Calculated properties

Q: What does r²SCAN give for AgAu$_{5}$ [Cmmm] (ε_[010] = -0.5%, uniaxial)?
A: The maximum distance from Ag to its first-shell neighbors is 2.915 Å and the average Poisson strain is 0.226 %.